{"compound": "hexagonal Y₂ScSi₆", "space_group": "P6/mmm", "method": "TM", "unit cell volume [Å³]": 161.2, "number of formula units Z": 1, "volume per atom [Å³]": 17.91}